Computed values

formula	symmetry	system	lab value	functional	result
Cs1 Ga2 Gd1 Pt4	P-6m2	-	-	r2SCAN meta-GGA	ρ_calc 10.94 g cm⁻³; cohesive energy of the solid 4.86 eV per atom; electronic DOS g(E_F) 0.41 per eV per atom
AlB2-type YB2	P6/mmm	-	resistivity = 39 μΩ cm (single crystal, in the basal plane, 293 K), resistivity = 39 μΩ cm (298 K)	r2SCAN meta-GGA	lowest ω_opt(Γ) (< 0 if imaginary) 351.6 cm-1; 300 K lattice-scattering resistivity in the basal plane 14.16 μΩ-cm; phonon resistivity ρ_ph parallel to c at T = 300 K 15.65 μΩ-cm; e-ph coupling constant 0.413; mean free path l_e of conduction electrons at 300 K 9.730 nm
double perovskite Cs2NaBiCl6	-	-	-	r2SCAN+rVV10	lowest optical phonon frequency at Γ -18 cm-1; wavenumber of the highest vibrational mode at the Brillouin zone center with TO–LO splitting 287 cm-1
Ga3 I12 Li1 Na2	I-4	-	-	r2SCAN+rVV10	mean refractive index change per unit pressure 111.83 10⁻³ per GPa; highest AO figure of merit for longitudinal acoustic waves 292.5 10⁻¹⁵ s³/kg; max. Brillouin FOM (n⁷p²/ρv) 1325.2 10⁻⁹ m² s/kg
Fe1 H2 V2	I4/mmm	-	-	r2SCAN meta-GGA	net magnetization 0.0 μB/atom
C1 Si1 Ti1 W1	Pmm2	-	-	DFT (PBEsol)	lowest ω_opt(Γ) (< 0 if imaginary) 115.7 cm-1
Li2V4O9	P4/n	-	-	r2SCAN+U+rVV10	ρ_calc 2.62 g cm⁻³
ZrMnNi4	F-43m	-	-	r2SCAN meta-GGA	net magnetization 0.9 μB/atom
In1 Rb1 Se2	R-3m	-	-	DFT (PBEsol)	lowest ω_opt(Γ) (< 0 if imaginary) 64.60 cm-1
Zr	Fm-3m	-	-	PET-OMAD-S (machine-learned potential)	c11 77.03 GPa; c12 82.63 GPa; c44 31.80 GPa
M-fergusonite SmNbO4	-	-	-	r2SCAN meta-GGA	V/N 13 Å³ per atom
N3 Rb1	P4/mmm	at 4 GPa	-	DFT (PBEsol)	V/N 17 Å³ per atom
epsilon-HfH2	I4/mmm	(001)-plane biaxial strain: -0.8%	-	DFT (PBEsol)	electrical resistivity at 300 K 13 μΩ-cm
UNiGa	P-62m	-	density = 11.6 g/cm³ (300 K)	r2SCAN meta-GGA	ρ_calc 11.70 g cm⁻³; E_compound − E_competing phases -34 meV/atom; cohesive energy of the solid 4.72 eV per atom; electronic DOS g(E_F) 0.51 per eV per atom
TiAlN2	P4/mmm	-	-	DFT (PBEsol)	lowest ω_opt(Γ) (< 0 if imaginary) 283.2 cm-1
CsOs(PO4)2	C2/m	-	-	r2SCAN meta-GGA	maximum local magnetic moment 1.30 μ_B; magnetic polarization J 0.00 T; ferromagnetic stabilization energy relative to the lowest competing magnetic order -71 meV per magnetic atom
Ge2 Na1	P-3m1	-	-	DFT (PBEsol)	V/N 23 Å³ per atom
C1 Hf2 N2 Nb1	P-3m1	-	-	r2SCAN meta-GGA	lowest ω_opt(Γ) (< 0 if imaginary) 115.2 cm-1
Cr1 H1 O4 V1	Pc	-	-	r2SCAN+U	ρ_calc 4.56 g cm⁻³; E_compound − E_competing phases 21 meV/atom
Ga1 N3 Sc2	I4/mmm	-	-	rev-vdW-DF2	calculated bandgap 0.4 eV
S6 Sn1 Sr1 Zr2	Pmc21	-	-	r2SCAN meta-GGA	heat of formation -1.6 eV per atom
Te2 Zr1	-	2D form, bilayer, 180° twist, Te above subsurface Te	-	PBE+D3(BJ)	density of states within about 0.2 eV of the Fermi energy 0.339 states/eV per atom; adhesion energy between the two layers 0.474 J/m2
K1 P1 S2 Sc2	R-3m	-	-	r2SCAN+rVV10	ρ_calc 2.88 g cm⁻³; cohesive energy of the solid 5.08 eV per atom
Cd1 Cs2 O6 Se2	R-3m	-	-	r2SCAN meta-GGA	calculated Kane energy E_P of the lowest direct interband transition 0.00 eV